Computed values

formula  space group  case  functional  result
Mn2AuS4  #227  -  r2SCAN meta-GGA  ħω_p (intraband, unscreened) 1.94 eV; lowest plasmon energy 19.47 eV; solar absorptance of an opaque sample 58 %; visible light transmission (VLT) through a 10 nm film 41 %; mean interband ε″ (800–2500 nm) 20
Zr5Mo  #123  -  r2SCAN meta-GGA  molybdenum electric field gradient (Vzz) 4.87 ×10²¹ V/m²; electric field gradient asymmetry η at the molybdenum nucleus 0.00; modulus of the molybdenum nuclear quadrupole coupling e²Qq/h 2.59 MHz; frequency of the uppermost Mo NQR line 0.778 MHz
Tl6RuF12  #2  -  r2SCAN meta-GGA  depth of the other spin channel's band edge below the valence band maximum 0.44 eV; opposite-spin conduction band edge above the CBM 0.67 eV
K2PdBr4F2  #12  -  r2SCAN+rVV10  potassium electric field gradient (Vzz) -1.34 ×10²¹ V/m²; electric field gradient asymmetry η at the potassium nucleus 0.53; modulus of the potassium nuclear quadrupole coupling e²Qq/h 1.95 MHz; frequency of the uppermost K NQR line 1.02 MHz; bromine electric field gradient (Vzz) 53.7 ×10²¹ V/m²; electric field gradient asymmetry η at the bromine nucleus 0.01
KMgP3O9  #188  Cl-on-O substitution, site 12l at 0.07 0.41 0.12  r2SCAN with HSE06 band edges  zero-phonon line energy E_ZPL for capture of a hole by the defect with charge -1 3.69 eV; dFC (hole capture, initial charge state -1) 1.62 eV; emission peak energy for radiative hole capture in charge state -1 2.06 eV; emission linewidth at 300 K for hole capture by the -1 charge state 0.78 eV
TiNiAl2  P4/mmm  -  r2SCAN meta-GGA  absorption cross section per unit volume of a small sphere in water from 400 to 700 nm 16 μm²/μm³; absorption cross section per unit volume of a small sphere in water from 700 to 1350 nm 5.5 μm²/μm³
VMnP  #189  -  r2SCAN meta-GGA  unscreened plasma frequency 2.18 eV; Fermi velocity vF (rms) 2.08 ×10⁵ m/s; ρ·λ 22.8 ×10⁻¹⁶ Ω m²; ħω_p,min 2.00 eV; largest intraband plasma frequency 2.52 eV; ρλ along the most favorable axis 17.0 ×10⁻¹⁶ Ω m²
Y(SeO3)F  P21/c  -  r2SCAN meta-GGA  calculated band gap 4.84 eV